Computed values

According to r²SCAN, a neutral hafnium vacancy defect (site 3 of 3) in a sheet of ZrHf3S2Se6 (periodic cell with 36 atoms) has a thickness t measured between outermost atomic centres of 3.356 Å, an average outward breathing displacement of the defect's nearest neighbours of -0.327 Å and a largest displacement magnitude among host-lattice atoms of 2.177 Å.